Calculated properties

Formula	Symmetry	System	Theory	Mean electron effective mass [electron masses]
RbPoO₂(OH)	P1̄, no. 2	-	DFT (r2SCAN)	0.96
DyPoBr	Pmmn, no. 59	-	r2SCAN+rVV10	0.75
SrMnSbF	P4/nmm, no. 129	-	DFT (r2SCAN)	2.20
CaAg(SeO₃)₂	C2/c, no. 15	-	DFT (r2SCAN)	12.00
chalcopyrite LiGaSe₂	-	-	WC	0.23
Zn₂Ta₂O₇	C2/m, no. 12	-	DFT (r2SCAN)	1.30
melilite-type Eu₂MgSi₂O₇	-	-	DFT (r2SCAN)	0.52
Pb₃MnCl₈	C222, no. 21	-	r2SCAN+U+rVV10	0.48
Ca₄Bi₂O₉	P3̄c1, no. 165	-	DFT (r2SCAN)	0.54
C2H8MnN2O4Te2	P21/c	at 8 GPa	DFT (r2SCAN)	0.62
Fr₃MoF₆	Fm3̄m, no. 225	-	r2SCAN+U	0.40
CuCdPtO₄	Imma, no. 74	-	DFT (r2SCAN)	5.20